Computed values

At the DFT-HSE06 level, Sn2OF2 (C2/m) shows a theoretical least direct gap of 3.49 eV. According to DFT-PBE, Co2NiSi6 (P-3m1) has a density of 4.92 g/cm³, an energy above competing phases of -4 meV/atom, a cohesive energy of 5.14 eV/atom and a states at Fermi level of 0.25 per eV per atom.